Calculated properties

Q: What does DFT (r2SCAN) give for Pb$_{2}$AgLa (P4/mmm)?
A: The unit cell volume (4 atoms) is 110.4 Å³.